First-principles data

monoclinic SrCa<sub>3</sub>Sn<sub>4</sub>O<sub>12</sub> (#6), 119Sn Mössbauer effect | DFT-r2SCAN | mean isomer shift against CaSnO3 or SnO2: 0.07 mm/s
orthorhombic Pd<sub>2</sub>CuSn (#51), 119Sn Mössbauer effect | DFT-r2SCAN | mean isomer shift against CaSnO3 or SnO2: 1.59 mm/s
orthorhombic CaSn<sub>2</sub>S<sub>4</sub> (#62), 119Sn Mössbauer effect | r²SCAN+rVV10 | mean isomer shift against CaSnO3 or SnO2: 2.69 mm/s